compound & space group & functional & remark & result \\
\hline
trigonal KBaVCl$_6$ & P$\bar{3}$1c, no. 163 & r2SCAN+U+rVV10 & - & volume of the unit cell 532.8 Å³; number of atoms in the cell 18; volume per atom 29.60 Å³ \\
orthorhombic TiCu$_2$ & Cmcm, no. 63 & vdW-DF-cx & - & cell volume V 155.8 Å³; number of atoms in the cell 12; volume per atom 12.98 Å³ \\
SrAgSn3 & Cmcm & r2SCAN & - & unit-cell volume 565.8 Å³; number of formula units Z 4 \\
orthorhombic MnFeNi$_2$ & Pmmm, no. 47 & PBE & - & unit cell volume (Z = 1) 47.30 Å³; volume per atom 11.83 Å³ \\
Ta3C2P & R32 & PBEsol & - & conventional cell volume (hexagonal axes) 231.1 Å³; number of formula units Z 3 \\
rhombohedral Sr$_3$AgBiO$_6$ & R$\bar{3}$c, no. 167 & r2SCAN & - & cell volume (hexagonal axes, 66 atoms) 1025 Å³ \\
Si13As9 & P2/m & r2SCAN & - & unit-cell volume 1145 Å³; number of atoms in the cell 44; volume per atom 26.03 Å³ \\
Ag4CuNiSn2 & Pm & PBEsol & - & unit cell volume 131.9 Å³; number of formula units Z 1; volume per atom 16.49 Å³ \\
tetragonal Fe$_9$Co$_2$Pd & P4/mmm, no. 123 & SevenNet-0 (machine-learned potential) & - & volume of the conventional unit cell 144.9 Å³; number of formula units Z 1 \\
monoclinic GaSc$_3$N$_4$ & C2/m, no. 12 & r2SCAN & - & unit-cell volume 174.8 Å³; number of formula units Z 2 \\
orthorhombic RbVN$_2$ & Cmce, no. 64 & r2SCAN+rVV10 & - & unit-cell volume (Z = 8) 577.9 Å³; volume per atom 18.06 Å³ \\
YPt2In & P63/mmc & r2SCAN & - & volume of the conventional unit cell (8 atoms) 161.4 Å³ \\
RbCr2Cl6 & P-31m & r2SCAN+U+rVV10 & - & unit cell volume 249.0 Å³; number of atoms in the cell 9; volume per atom 27.67 Å³ \\
monoclinic W$_3$Ge$_2$Si$_4$ & Cm, no. 8 & PET-OMat-S (machine-learned potential) & - & conventional cell volume (Z = 2) 256.2 Å³; volume per atom 14.24 Å³ \\
tetragonal La$_3$BC$_3$ & P4/mmm, no. 123 & r2SCAN & - & unit-cell volume 131.1 Å³; number of formula units Z 1 \\
trigonal Cd$_2$HgTe$_3$ & P3m1, no. 156 & vdW-DF3-opt1 & - & unit cell volume 208.3 Å³; number of formula units Z 1 \\
LaNiSi2 & R-3m & PBEsol & - & conventional cell volume (hexagonal axes) 213.4 Å³; number of formula units Z 3 \\
cubic PtPd & Fd$\bar{3}$m, no. 227 & PBE & - & unit cell volume 492.9 Å³; number of formula units Z 16; volume per atom 15.40 Å³ \\
orthorhombic ScTaB$_4$ & Immm, no. 71 & HSE06 & - & unit cell volume 111.5 Å³; number of formula units Z 2; volume per atom 9.289 Å³ \\
orthorhombic Ca$_7$CdSn$_{16}$O$_{40}$ & Fmm2, no. 42 & HSE06 & - & cell volume V 3622 Å³; number of atoms in the cell 256 \\
cubic Mn$_3$Ge & Pm$\bar{3}$m, no. 221 & r2SCAN & doubtful & unit-cell volume 54.02 Å³; number of formula units Z 1; volume per atom 13.51 Å³ \\
Hf5Ga3 & P63/mcm & r2SCAN & - & cell volume 310.0 Å³; number of atoms in the cell 16 \\
orthorhombic Mn$_5$Co$_8$Ge$_3$ & Cmmm, no. 65 & r2SCAN & - & cell volume V 367.7 Å³; number of atoms in the cell 32 \\
tetragonal MoSi$_2$ & - & vdW-DF-C09 & - & conventional cell volume 81.01 Å³; number of atoms in the cell 6 \\
monoclinic NiVF$_8$ & Pc, no. 7 & r2SCAN+U & - & unit-cell volume (Z = 2) 250.8 Å³ \\
cubic MnPdF$_6$ & Fm$\bar{3}$m, no. 225 & HSE06 & - & unit-cell volume (Z = 4) 492.5 Å³ \\
tetragonal Lu$_2$Sc$_2$As$_3$P & I4/mmm, no. 139 & PET-MAD-S 1.6 (machine-learned potential) & - & unit cell volume (16 atoms) 339.4 Å³; volume per atom 21.21 Å³ \\
tetragonal Pr$_2$MgGe$_2$ & P4/mbm, no. 127 & PBE & - & unit cell volume (10 atoms) 251.8 Å³ \\
cubic HfPdZn$_2$ & F$\bar{4}$3m, no. 216 & r2SCAN & - & unit cell volume (Z = 4) 252.5 Å³; volume per atom 15.78 Å³ \\
orthorhombic CaUO$_4$ & Pca2$_1$, no. 29 & r2SCAN & - & volume of the conventional unit cell (Z = 4) 344.4 Å³; volume per atom 14.35 Å³ \\
tetragonal Mo$_4$TaN$_4$ & I4/m, no. 87 & PBEsol & - & unit cell volume 191.2 Å³; number of atoms in the cell 18 \\
CdZnSeTe & Cc & r2SCAN & - & cell volume V 456.4 Å³; number of atoms in the cell 16 \\